Calculated properties

Crystal; Symmetry; Functional; Result
MoPt4Ni4; I4/mmm; EAM (force field); "unit cell volume 234.6 Å³; number of formula units Z 2"
orthorhombic Li₃Co₄Ni₃Ga₈; No. 65; r2SCAN; "unit-cell volume 439.6 Å³; number of atoms in the cell 36; volume per atom 12.21 Å³"
tetragonal ordered K₀.₅Na₂.₅AuO; No. 139; PBEsol; cell volume V (20 atoms) 405.6 Å³
trigonal GaAl₄B₃N₈; No. 156; rev-vdW-DF2; "volume of the conventional unit cell 211.4 Å³; number of atoms in the cell 16"
tetragonal Hf₁₀NbAlSb₄; No. 97; r2SCAN; "volume of the unit cell 679.7 Å³; number of formula units Z 2"
hexagonal RbZnSb; No. 194; r2SCAN+rVV10; "unit-cell volume 197.1 Å³; number of atoms in the cell 6; volume per atom 32.85 Å³"
monoclinic KAgGeS₃; No. 7; revTPSS; "unit cell volume 604.1 Å³; number of formula units Z 4"
SiTeI; C2/m; BEEF-vdW; "volume of the unit cell 489.8 Å³; number of atoms in the cell 12; volume per atom 40.82 Å³"
trigonal In₂GaPSb₂; No. 156; LDA; "unit cell volume (Z = 1) 172.4 Å³; volume per atom 28.74 Å³"
hexagonal FeGe; P6/mmm; HSE06+D3; unit cell volume (Z = 3) 89.52 Å³
KScTi2O6; Amm2; PBEsol; volume of the unit cell (Z = 2) 234.4 Å³
KCd2AlS4; I-42m; HSE06; "volume of the unit cell (Z = 2) 402.2 Å³; volume per atom 25.14 Å³"